MgAs2F12 (P-1, no. 2), hole transport by HSE06 with spin–orbit coupling (remark: The holes are so heavy that they may hop rather than move in bands, which the calculation assumes) -> Seebeck coefficient at 300 K (doping 1e+18 per cm³) 849 μV/K, Seebeck coefficient at 300 K (doping 1e+19 per cm³) 651 μV/K, Seebeck coefficient at 300 K (doping 1e+20 per cm³) 453 μV/K, Seebeck coefficient at 300 K (doping 1e+21 per cm³) 259 μV/K
Au2Ni (I4/mmm, no. 139) by r2SCAN meta-GGA -> log moment slope with log volume 2.44, hydrostatic bulk modulus 151 GPa
K2Na(CO3)(HCO3)·2H2O (Pnma, no. 62) by HSE06 hybrid DFT -> calculated band gap 6.34 eV
NiSbAs (Pmn21, no. 31) by r2SCAN meta-GGA -> colour CIELAB (L*) 82, colour CIELAB (a*) -1, colour CIELAB (b*) 0.00, colour CIELAB (C*) 1
Co3RuAl4 (P4/mmm) by r2SCAN meta-GGA -> interband ε2 (0.5 eV) 50, interband ε2 (0.75 eV) 30, interband ε2 (1 eV) 27, interband ε2 (1.25 eV) 22, interband ε2 (1.5 eV) 19, interband ε2 (2 eV) 16
VHfTe4 (P-3m1, no. 164), 2/2 SL by rVV10 -> volume 28.8 Å³ per atom
Nb2C (P-3m1, no. 164), -1.2% uniaxial deformation along [0001] by r2SCAN meta-GGA -> calculated band gap 0.00 eV [experimental value: unstrained NbC0.5 (alloy, orthorhombic): band gap = 0 eV (a metal, no gap)]
Cd8Te7Se (F-43m, no. 216), migration of the Cd interstitial, ion charge: 2, path: the easiest by HSE06 on a learned potential's paths -> migration barrier 0.54 eV
SnCu2CdTe3Se (Cm, no. 8) by SevenNet-0 (machine-learned potential) -> lowest optical phonon at the zone centre (negative if imaginary) 42.80 cm⁻¹
VTiO4 (C2/m, no. 12) by r2SCAN+U -> gap slope with pressure -14.4 meV/GPa, calculated gap slope with log volume 2.55 eV, calculated least direct gap slope with log volume 2.27 eV, log moment slope with log volume 0.50, hydrostatic bulk modulus 177 GPa
(10-10) NiHfGe surface (P63mc, no. 186), 14.0 Å thick layer by DFT-LDA -> calculated band gap 0.00 eV
Y5Ru (P4/mmm) by r2SCAN meta-GGA -> absorption of a small sphere in water (400 to 700 nm) 20 μm²/μm³, absorption of a small sphere in water (700 to 1350 nm) 6.3 μm²/μm³
zinc-blende GeSi (F-43m), P on Si's site, in the growth that favours it most by r2SCAN with HSE06 band edges (remark: further charges may be stable) -> formation energy with Fermi level at valence band top (charge +1) 0.14 eV
(010) V2Ba2O7 surface (P-1, no. 2), terminated by O over O, O, O and BaO by r2SCAN meta-GGA -> filled surface states above valence top 0.41 eV, tensile surface stress averaged over directions 0.5 N/m
Mn15K4Se21 (C2/m, no. 12) by r2SCAN meta-GGA (remark: the magnetic order is undecided) -> largest atomic moment 4.33 μB, magnetisation 0.86 T, size of the spin polarisation at Fermi level 100 %, lead of parallel spins over the best other order 2 meV per magnetic atom
ZnZr7 (Fm-3m, no. 225) by r2SCAN meta-GGA -> permittivity at 633 nm (ε1) -9.8, permittivity at 633 nm (ε2) 14